Crystal; Space group; Case; Method; Remark; Surface ionization energy [eV]
AgInGeO4(100) slab; I-4, tetragonal; 8.1 Å slab; SOGGA; -; 6.96
Sr11As6O2(001) slab; P-4m2, tetragonal; -; r²SCAN; -; 3.09
Er2HfS5; Pnma; (001) surface; r2SCAN+rVV10; 4f levels left out; 6.46
NaY3SiS7(10-10) slab; P6_3, hexagonal; terminated by half a plane of Na, with S beneath, from the bulk band edges; HSE06; -; 4.68